DFT results

3R-MoS2, missing sulfur atom, site 3a at 0 0 0.42
functional: r2SCAN+rVV10 with HSE06 band edges
(-/0) defect level above the top of the valence band: 0.94 eV
(-/0) defect level below the bottom of the conduction band: 0.48 eV

BaIn2Te4 in Cccm, (011) surface
functional: HSE06, as a correction to r2SCAN+rVV10
surface ionisation energy calculated with HSE06: 5.79 eV
HSE06 electron affinity of the most stable surface: 4.24 eV

C4H12N14O2 in P21/c, No. 14
functional: r2SCAN+rVV10
stiffness coefficient c46: -0.9 GPa

Ti4RhBi2 in I4/mcm, No. 140
functional: r²SCAN
g(EF): 0.39 per eV per atom

V2RuIr in Cmcm
functional: r²SCAN
average Bader charge of V: 1.16 e
average Bader charge of Ru: -0.80 e
average Bader charge of Ir: -1.52 e

SrMnSbF in P4/nmm, No. 129
functional: r2SCAN shifted to the HSE06 gap
RI (long-wavelength limit): 2.78
electronic dielectric constant: 7.72
index of refraction n for 589 nm light: 3.16
optical anisotropy Δn in the long-wavelength limit: 0.289
birefringence at 589 nm: 0.253
photon energy hν at the 1 per micron onset of direct absorption: 1.56 eV

K3FeF6 in Fm-3m
functional: r2SCAN+U
mean atomic volume: 17.0 A^3/atom

ZnGa4As4S in R3m, No. 160, conduction-band electrons
functional: HSE06 with spin–orbit coupling
thermoelectric power (TEP) at 600 K with doping of 1e+18 per cubic centimetre: -294 μV/K
thermoelectric power (TEP) at 600 K with doping of 1e+19 per cubic centimetre: -148 μV/K
thermoelectric power (TEP) at 600 K with doping of 1e+20 per cubic centimetre: -109 μV/K

Ag2NiCr2Se6 in C2/m, No. 12
functional: r²SCAN
average Bader charge of Ag: 0.46 e
average Bader charge of Ni: 0.57 e
average Bader charge of Cr: 1.25 e
average Bader charge of Se: -0.66 e

AgCu6 in R-3, No. 148
functional: r²SCAN
lattice parameter a: 6.850 Å
c lattice constant: 6.363 Å

CoAg5 in Cmmm
functional: PBEsol+DMFT
remark: not the ground state
long-time d-shell moment in the paramagnet (maximum over sites): 1.880 Bohr magnetons
largest instantaneous d-shell moment m_inst: 1.954 Bohr magnetons

largely disordered MoSr/a-HfO2 stack, with 7 O/nm² at the interface
functional: r²SCAN
remark: a learned potential made the glass
separated-electrode WF: 2.873 eV

C9H17NO6 in P21, No. 4
functional: r2SCAN+rVV10 shifted to the HSE06 gap
photon energy hν at the 1 per micron onset of direct absorption: 6.51 eV
calculated absorption threshold measured from the band-gap energy: 0.01 eV
photon energy hν at the 10 per micron onset of direct absorption: 6.86 eV
absorption coefficient at 589 nm from direct transitions: 0.00 per μm
η_max of an ideal 0.5 μm thick solar cell (direct transitions only): 0.0 %

Ca5Pd2Sb in I4/mcm, No. 140
functional: r²SCAN
remark: metallic, and in good metals electrons carry most of the heat
B/G: 2.05
longitudinal wave speed cL: 4.07 km s⁻¹
vt: 2.21 km s⁻¹
mean sound velocity vm: 2.47 km s⁻¹
ΘD: 242 K
minimum lattice thermal conductivity: 0.51 W/mK

Sr3ZnO4 in Cmmm, holes
functional: r2SCAN with spin–orbit coupling
highest power factor normalised by the relaxation time at 300 K: 33 ×10¹⁰ W/(m K² s)
highest power factor normalised by the relaxation time at 600 K: 61 ×10¹⁰ W/(m K² s)
highest power factor normalised by the relaxation time at 900 K: 71 ×10¹⁰ W/(m K² s)

PbGeS2O8 in R-3m, No. 166
functional: r²SCAN
mean atomic volume: 12.4 A^3/atom

TiTa2Te6 in C2/m, No. 12
functional: r2SCAN+rVV10
g(EF): 0.61 per eV per atom

SrPtGe in P213, No. 198, hole transport
functional: r2SCAN with spin–orbit coupling
remark: The undoped crystal's own electrons and holes change the coefficient by 10 μV/K or more up to 10²¹ per cm³ at 300 K, up to 10²¹ at 600 K and up to 10²¹ at 900 K, and the second set's often at heavier doping and lower temperature too. Those values hang on the overlap, and on giving electrons and holes the same relaxation time. HSE06 gives these bands no gap
highest power factor normalised by the relaxation time at 300 K: 0.87 ×10¹⁰ W/(m K² s)
highest power factor normalised by the relaxation time at 600 K: 3.3 ×10¹⁰ W/(m K² s)
highest power factor normalised by the relaxation time at 900 K: 7.2 ×10¹⁰ W/(m K² s)

Ba6MgPbO2 in Fm-3m, No. 225
functional: HSE06
mean atomic volume: 34.0 A^3/atom

Si64C36 glass (ρ = 2.618 g/cm³)
functional: r2SCAN+rVV10
remark: a learned potential made the glass
Cahill-Pohl lower limit to the thermal conductivity at 300 K: 1.4 W/mK
Cahill–Pohl κ_min(T → ∞): 1.9 W/mK
P-wave velocity VP: 9.05 km s⁻¹
shear wave velocity: 5.64 km s⁻¹

WV2S2Se4 in Cm, on the lattice of WMo2S2Se4
functional: rVV10
minimum optical phonon frequency ω_min at the Γ point (imaginary modes negative): 78.49 cm-1

BiScO2S in P4mm, No. 99
functional: r2SCAN+D3(BJ)
minimum optical phonon frequency ω_min at the Γ point (imaginary modes negative): 44.85 cm-1
mean electronic dielectric constant ε∞: 6.586
n_avg (long-wavelength limit, mean over directions): 2.566
birefringence (ne − no): -0.333

ZnTaO3F in P-1
functional: r²SCAN
non-SOC r2SCAN band gap: 4.74 eV

C4H8O2S2 in P21/c, No. 14
functional: r2SCAN+rVV10
formation energy from the elements: -0.28 eV atom⁻¹

rock-salt CaS, hydrogen at an interstitial site
functional: HSE06
(-/+) defect level above the top of the valence band: 2.28 eV
(-/+) defect level below the bottom of the conduction band: 1.14 eV

BaSrMgAsP in Cmc21, No. 36, (010) surface, Ba termination above P
functional: r2SCAN+rVV10
mean in-plane tensile surface stress: -0.4 N/m

CoRe2O8 in P-3m1
functional: HSE06
electronic dielectric constant: 3.12
refractive index (RI): 1.77
n_max − n_min: 0.086
below-bandgap Fresnel reflectance: 0.077
high-frequency polarizability α∞: 16.7 Å³ per formula unit

LaYGaSn in Amm2, No. 38
functional: GGA-PBEsol
formation energy from the elements: -0.74 eV atom⁻¹

Li3Ni4Ge4 in I-43m, No. 217
functional: r²SCAN
average Bader charge of Li: 0.89 e
average Bader charge of Ni: -0.43 e
average Bader charge of Ge: -0.23 e

Y2ZnSe4 spinel, at 600 K
functional: r2SCAN+rVV10
κL: 2.1 W/mK
isotope-pure lattice thermal conductivity (LTC): 2.1 W/mK
lattice thermal conductivity at a grain size of 100 nm: 1.4 W/mK
thermal diffusivity due to phonons: 1.3 mm²/s
CV per unit volume: 1.54 MJ/(m³ K)
heat-capacity-weighted relative anharmonic linewidth (% of phonon frequency): 3.7

Y2FeCoSi2 in P-4m2, No. 115
functional: r²SCAN
mean Fe spin magnetic moment including the spin polarization it induces: 0.97 Bohr magnetons
mean Co spin magnetic moment including the spin polarization it induces: 0.66 Bohr magnetons

Ca6Sn2ON in Fm-3m, No. 225
functional: r²SCAN
interband ε2 at 3 eV: 6.8
interband ε2 at 5 eV: 6.2